{"formula": "Fr1 H1 O7 S2", "sg": "P-1", "xc": "r2SCAN shifted to the HSE06 gap", "onset of direct absorption at 1 per μm [eV]": 8.44, "theoretical onset above band gap [eV]": 1.20, "onset of direct absorption at 10 per μm [eV]": 9.05, "direct absorption at 589 nm [per μm]": 0.00, "efficiency of an ideal solar cell 0.5 μm thick by direct absorption [%]": 0.0}
{"formula": "FrLiWO4", "sg": "I-4", "xc": "r2SCAN+U shifted to the HSE06 gap", "onset of direct absorption at 1 per μm [eV]": 6.64, "theoretical onset above band gap [eV]": 0.72, "onset of direct absorption at 10 per μm [eV]": 6.85, "direct absorption at 589 nm [per μm]": 0.00, "efficiency of an ideal solar cell 0.5 μm thick by direct absorption [%]": 0.0}
{"formula": "C8H6CuN8", "sg": "C2/c", "xc": "r2SCAN+rVV10 shifted to the HSE06 gap", "onset of direct absorption at 1 per μm [eV]": 3.74, "theoretical onset above band gap [eV]": 0.02, "onset of direct absorption at 10 per μm [eV]": 3.86, "direct absorption at 589 nm [per μm]": 0.00, "efficiency of an ideal solar cell 0.5 μm thick by direct absorption [%]": 0.4}
{"formula": "Cs4 F12 Fe2 K1 Li1", "sg": "R-3m", "xc": "r2SCAN+U shifted to the HSE06 gap", "onset of direct absorption at 1 per μm [eV]": 6.22, "theoretical onset above band gap [eV]": 0.85, "onset of direct absorption at 10 per μm [eV]": 6.49, "direct absorption at 589 nm [per μm]": 0.00, "efficiency of an ideal solar cell 0.5 μm thick by direct absorption [%]": 0.0}
{"formula": "KLiFeBr4", "sg": "I-4", "xc": "r2SCAN+U+rVV10 shifted to the HSE06 gap", "onset of direct absorption at 1 per μm [eV]": 4.02, "theoretical onset above band gap [eV]": 0.31, "onset of direct absorption at 10 per μm [eV]": 5.00, "direct absorption at 589 nm [per μm]": 0.00, "efficiency of an ideal solar cell 0.5 μm thick by direct absorption [%]": 0.1}
{"formula": "F4 Mn1 V1", "sg": "P21/c", "xc": "r2SCAN+U shifted to the HSE06 gap", "onset of direct absorption at 1 per μm [eV]": 4.61, "theoretical onset above band gap [eV]": 1.39, "onset of direct absorption at 10 per μm [eV]": 8.19, "direct absorption at 589 nm [per μm]": 0.00, "efficiency of an ideal solar cell 0.5 μm thick by direct absorption [%]": 0.1}
{"formula": "CaBr2·2H2O", "sg": "C2/m", "xc": "r2SCAN+rVV10 shifted to the HSE06 gap", "onset of direct absorption at 1 per μm [eV]": 6.07, "theoretical onset above band gap [eV]": 0.13, "onset of direct absorption at 10 per μm [eV]": 6.60, "direct absorption at 589 nm [per μm]": 0.00, "efficiency of an ideal solar cell 0.5 μm thick by direct absorption [%]": 0.0}
{"formula": "Br1 Gd2 I1 O2", "sg": "P4mm", "xc": "r2SCAN+rVV10 shifted to the HSE06 gap", "onset of direct absorption at 1 per μm [eV]": 4.81, "theoretical onset above band gap [eV]": 0.28, "onset of direct absorption at 10 per μm [eV]": 5.52, "direct absorption at 589 nm [per μm]": 0.00, "efficiency of an ideal solar cell 0.5 μm thick by direct absorption [%]": 0.0}
{"formula": "C1 Li2 Mn1 O7 Si1", "sg": "P21/m", "xc": "r2SCAN+U shifted to the HSE06 gap", "onset of direct absorption at 1 per μm [eV]": 3.73, "theoretical onset above band gap [eV]": 0.19, "onset of direct absorption at 10 per μm [eV]": 3.96, "direct absorption at 589 nm [per μm]": 0.00, "efficiency of an ideal solar cell 0.5 μm thick by direct absorption [%]": 0.7}
{"formula": "Rb3SrPb2F9", "sg": "P-3m1", "xc": "r2SCAN shifted to the HSE06 gap with spin–orbit coupling", "onset of direct absorption at 1 per μm [eV]": 4.40, "theoretical onset above band gap [eV]": 0.01, "onset of direct absorption at 10 per μm [eV]": 4.76, "direct absorption at 589 nm [per μm]": 0.00, "efficiency of an ideal solar cell 0.5 μm thick by direct absorption [%]": 0.0}
{"formula": "CsLiPuBr5", "sg": "C2/c", "xc": "r2SCAN+rVV10 shifted to the HSE06 gap", "onset of direct absorption at 1 per μm [eV]": 3.42, "theoretical onset above band gap [eV]": 0.11, "onset of direct absorption at 10 per μm [eV]": 6.03, "direct absorption at 589 nm [per μm]": 0.00, "efficiency of an ideal solar cell 0.5 μm thick by direct absorption [%]": 1.1}
{"formula": "Cs2 H1 Li1 Se1", "sg": "Amm2", "xc": "r2SCAN+rVV10 shifted to the HSE06 gap", "onset of direct absorption at 1 per μm [eV]": 3.77, "theoretical onset above band gap [eV]": 0.58, "onset of direct absorption at 10 per μm [eV]": 4.05, "direct absorption at 589 nm [per μm]": 0.00, "efficiency of an ideal solar cell 0.5 μm thick by direct absorption [%]": 1.0}